First-principles data

* rhombohedral Sb in R-3m: PET-OMAD-S (machine-learned potential) unit cell volume (hexagonal axes) 178.6 Å³, number of atoms in the cell 6
* IrRu3 in Imm2, #44: PET-OMAD-S (machine-learned potential) unit cell volume (8 atoms) 107.8 Å³
* ZnHg3S4 in P63mc: Stillinger-Weber (force field) unit cell volume 379.5 Å³, number of atoms in the cell 16
* zinc-blende HgSe in F-43m: PBE+U unit cell volume (Z = 4) 246.1 Å³